At the r2SCAN+U+rVV10 level, CrOF (Cmcm) shows a mean Bader basin volume (Cr) of 7.9 Å³, a mean Bader basin volume (O) of 12.1 Å³ and a mean Bader basin volume (F) of 15.0 Å³.
According to DFT-r2SCAN, rhombohedral RhGaF6 (R-3) has a mean Bader basin volume (Ga) of 6.4 Å³, a mean Bader basin volume (Rh) of 11.7 Å³ and a mean Bader basin volume (F) of 12.4 Å³.
At the DFT-r2SCAN level, Sr2Pd2Zn3 (C2/m) shows a mean Bader basin volume (Sr) of 20.5 Å³, a mean Bader basin volume (Pd) of 25.2 Å³ and a mean Bader basin volume (Zn) of 20.4 Å³.